AgIn2SbTe2 (space group Cmc2_1, no. 36), CB electrons by HSE06 with spin–orbit coupling → maximum power factor per unit relaxation time (PF/τ) for Seebeck magnitudes ≥ 100 μV/K at 300 K 1.0 ×10¹⁰ W/(m K² s)
RuAl2 (space group Fddd), electrons by r²SCAN with spin–orbit coupling (remark: The undoped crystal's own electrons and holes change the coefficient by 10 μV/K or more up to 10¹⁹ per cm³ at 300 K, up to 10²⁰ at 600 K and up to 10²⁰ at 900 K, and the second set's often at heavier doping and lower temperature too. Those values, of which some even have their sign reversed, hang on the gap, and on giving electrons and holes the same relaxation time. HSE06 gives these bands a gap of 0.58 eV) → (PF/τ)_max (300 K) 14 ×10¹⁰ W/(m K² s), (PF/τ)_max (600 K) 51 ×10¹⁰ W/(m K² s), (PF/τ)_max (900 K) 92 ×10¹⁰ W/(m K² s)
Li2SnTeO6 (space group Pnn2), holes by r²SCAN with spin–orbit coupling → (PF/τ)_max (300 K) 9.6 ×10¹⁰ W/(m K² s), (PF/τ)_max (600 K) 18 ×10¹⁰ W/(m K² s), (PF/τ)_max (900 K) 20 ×10¹⁰ W/(m K² s)
barium monoaluminate (space group Ama2, no. 40), p-type carriers by HSE06 with spin–orbit coupling → (PF/τ)_max (600 K) 21 ×10¹⁰ W/(m K² s), (PF/τ)_max (900 K) 27 ×10¹⁰ W/(m K² s)
KNa3WO5 (space group C2/m, no. 12), CB electrons by HSE06 with spin–orbit coupling (remark: The electrons are so heavy that they may hop rather than move in bands, which the calculation assumes) → (PF/τ)_max (300 K) 11 ×10¹⁰ W/(m K² s), (PF/τ)_max (600 K) 14 ×10¹⁰ W/(m K² s), (PF/τ)_max (900 K) 14 ×10¹⁰ W/(m K² s)
YBO2Se (space group Cmc2_1, no. 36), CB electrons by HSE06 with spin–orbit coupling → (PF/τ)_max (300 K) 11 ×10¹⁰ W/(m K² s), (PF/τ)_max (600 K) 30 ×10¹⁰ W/(m K² s), (PF/τ)_max (900 K) 51 ×10¹⁰ W/(m K² s)
lanthanum tantalum oxynitride (space group Fmmm, no. 69), CB electrons by r²SCAN with spin–orbit coupling (remark: The undoped crystal's own electrons and holes change the coefficient by 10 μV/K or more up to 10¹⁸ per cm³ at 900 K, and the second set's often at heavier doping and lower temperature too. Those values hang on the gap, and on giving electrons and holes the same relaxation time. r2SCAN usually makes a gap too narrow. HSE06 gives these bands a gap of 1.60 eV) → (PF/τ)_max (300 K) 20 ×10¹⁰ W/(m K² s), (PF/τ)_max (600 K) 45 ×10¹⁰ W/(m K² s), (PF/τ)_max (900 K) 74 ×10¹⁰ W/(m K² s)
cesium tetrachloroaurate(III) (space group C2/c, no. 15), CB electrons by HSE06 with spin–orbit coupling → (PF/τ)_max (300 K) 14 ×10¹⁰ W/(m K² s)
Ca6HfO8 (space group Fm-3m, no. 225), CB electrons by r²SCAN with spin–orbit coupling → (PF/τ)_max (300 K) 11 ×10¹⁰ W/(m K² s), (PF/τ)_max (600 K) 32 ×10¹⁰ W/(m K² s), (PF/τ)_max (900 K) 59 ×10¹⁰ W/(m K² s)
half-Heusler TbNiSb, CB electrons by HSE06 → (PF/τ)_max (300 K) 22 ×10¹⁰ W/(m K² s), (PF/τ)_max (600 K) 53 ×10¹⁰ W/(m K² s), (PF/τ)_max (900 K) 89 ×10¹⁰ W/(m K² s)
C6H16N2O10Te2V2 (space group P-1, no. 2), p-type carriers by r²SCAN with spin–orbit coupling → (PF/τ)_max (300 K) 7.0 ×10¹⁰ W/(m K² s), (PF/τ)_max (600 K) 11 ×10¹⁰ W/(m K² s), (PF/τ)_max (900 K) 12 ×10¹⁰ W/(m K² s)
ordered Ga0.25Al0.75N (space group Cm, no. 8), p-type carriers by HSE06 with spin–orbit coupling → (PF/τ)_max (300 K) 13 ×10¹⁰ W/(m K² s), (PF/τ)_max (600 K) 39 ×10¹⁰ W/(m K² s), (PF/τ)_max (900 K) 65 ×10¹⁰ W/(m K² s)